r2SCAN+rVV10 predicts that a random alloy of Cd0.625Sn0.375S (space group P63mc) (remark: The cell didn't keep the structure that is given, since its atoms moved up to 1.9 Å from their sites and it was strained by 5%, so its values are those of a distorted form) has a mixing energy of 11.6 meV/atom, an interaction parameter of 0.099 eV per shared site, a density of 4.74 g/cm³ and a volume above Vegard's law of -4.7 %.
r2SCAN+rVV10 gives a substitutionally disordered alloy of Ge$_{0.625}$Cu$_{0.375}$Se (space group Pnma) (remark: The cell didn't keep the structure that is given, since its atoms moved up to 1.9 Å from their sites, so its values are those of a distorted form) a mixing energy of 46.2 meV/atom, an interaction parameter of 0.394 eV per shared site, a net spin moment of 0.00 μB/atom, a density of 5.96 g/cm³ and a volume above Vegard's law of -4.7 %.
r2SCAN meta-GGA predicts that a substitutionally disordered alloy of Gd$_{0.5}$Y$_{0.5}$NbO$_4$ (space group C2/c) has a mixing energy of 0.7 meV/atom, an interaction parameter of 0.017 eV per shared site, a density of 6.20 g/cm³ and a volume above Vegard's law of 0.0 %.
r2SCAN meta-GGA predicts that a substitutionally disordered alloy of Cu$_2$ZnSn$_{0.875}$Ge$_{0.125}$S$_4$ (space group Pmn2$_1$) has a mixing energy of 1.5 meV/atom, an interaction parameter of 0.107 eV per shared site, a density of 4.58 g/cm³ and a volume above Vegard's law of 0.0 %.
r2SCAN meta-GGA gives a substitutionally disordered alloy of Mg$_{0.625}$Zn$_{0.375}$SiN$_2$ (space group Pna2$_1$) a mixing energy of -0.9 meV/atom, an interaction parameter of -0.016 eV per shared site, a density of 3.80 g/cm³ and a volume above Vegard's law of 0.0 %.
r2SCAN meta-GGA gives a substitutionally disordered alloy of Ni$_{0.746}$Co$_{0.254}$ (space group Fm$\bar{3}$m) a mixing energy of 1.2 meV/atom, an interaction parameter of 0.006 eV per shared site, a net spin moment of 1.01 μB/atom, a density of 9.24 g/cm³ and a volume above Vegard's law of -0.4 %.
r2SCAN meta-GGA gives a substitutionally disordered alloy of Ca$_2$GaAlO$_5$ (space group Ima2) a mixing energy of 2.0 meV/atom, an interaction parameter of 0.037 eV per shared site, a density of 4.06 g/cm³ and a volume above Vegard's law of 0.0 %.
r2SCAN meta-GGA predicts that a random alloy of Mo0.738Cr0.262Si2 (space group P6222) has a mixing energy of 16.3 meV/atom, an interaction parameter of 0.253 eV per shared site, a density of 6.04 g/cm³ and a volume above Vegard's law of 0.5 %.